Calculated properties

r²SCAN predicts that U2N2Te in P-3m1 has a N(E) within ~0.4 eV of EF of 0.834 states/eV per atom, a spin polarization near the Fermi level of 98.96 % and a maximum spin magnetic moment on a single atom of 1.611 μ_B.